First-principles data

When Al$_{5}$AgS$_{8}$ (F$\bar{4}$3m) is calculated with G₀W₀@r2SCAN, before the exciton, the calculated G0W0 band gap without excitonic effects is 2.87 eV.
When NiMgAgF$_{6}$ (C2/c) is calculated with r2SCAN+U, the elastic constant C$_{44}$ is 33.5 GPa, the elastic constant C$_{55}$ is 26.7 GPa, the elastic constant C$_{66}$ is 34.4 GPa, the elastic constant C$_{15}$ is 8.0 GPa, the elastic constant C$_{25}$ is -1.3 GPa and the elastic constant C$_{35}$ is 8.2 GPa.
We ran r²SCAN on BaGaB4O8(OH)·H2O (P-1) and found that its ∂E$_{g}$/∂p is 69.4 meV/GPa, its calculated hydrostatic deformation potential of the gap (dE_g/dlnV) is -3.99 eV, its calculated direct-gap volume deformation potential a$_{V}$ is -3.95 eV and its bulk modulus of elasticity is 57.5 GPa.
When PtTaGe (P2$_{1}$/m) is calculated with PBEsol, the lowest zone-center optical phonon frequency (negative if imaginary) is 66.39 cm⁻¹.